First-principles data

According to DFT-r2SCAN, Ti2AuAl [#123] has an elastic constant (C11) of 171 GPa, an elastic constant (C12) of 121 GPa, an elastic constant (C13) of 113 GPa, an elastic constant (C33) of 206 GPa, an elastic constant (C44) of 99.8 GPa and an elastic constant (C66) of 92.2 GPa. At the DFT-r2SCAN level, Sc6CrSb2 [#189] shows a net magnetic moment of 0.11 μB per atom.